Cd5MgSSe5 (space group R3)
functional: GGA-PBEsol
remark: doubtful
average high-frequency dielectric constant: 6.768
isotropically averaged refractive index n(λ → ∞): 2.602